Calculated properties

cubic W$_{7}$Mo$_{24}$Pt (No. 225) / DFT-PBEsol / net moment: 0.00 μB/formula unit
tetragonal TbZrSb (No. 139) / PBEsol+SOC (remark: other calculations of this phase find no net moment) / net moment: 6.09 μB/formula unit
monoclinic Al$_{2}$SnSe$_{4}$ (No. 5) / vdW-DF-cx / net moment: 0.00 μB/formula unit
Mg2HgSe3 (Cc) / r2SCAN+rVV10 / net moment: 0.00 μB/formula unit
rhombohedral HfTi$_{8}$PbSi$_{2}$C$_{6}$ (No. 160) / DFT-r2SCAN / net moment: 0.00 μB/formula unit
trigonal BaBi$_{2}$O$_{6}$ (No. 162) / r2SCAN+rVV10 / net moment: 0.00 μB/formula unit
tetragonal MnZn$_{3}$Fe$_{8}$O$_{16}$ (No. 115) / DFT-r2SCAN (remark: other calculations of this phase find no net moment) / net moment: 35.0 μB/formula unit
rhombohedral cobalt monoaluminide (No. 166) / LAK (remark: another spin order may be lower) / net moment: 1.49 μB/formula unit
monoclinic TlBSe$_{3}$ (No. 9) / r2SCAN+rVV10 / net moment: 0.00 μB/formula unit
rhombohedral Y$_{2}$RuCo$_{3}$ (No. 166) / DFT-r2SCAN / net moment: 4.45 μB/formula unit
cubic BaPbAlTaO$_{6}$ (No. 216) / DFT-r2SCAN / net moment: 0.00 μB/formula unit
monoclinic RhPt$_{2}$Pd$_{2}$Au$_{3}$ (No. 10) / TPSS (remark: doubtful; another spin order may be lower) / net moment: 1.75 μB/formula unit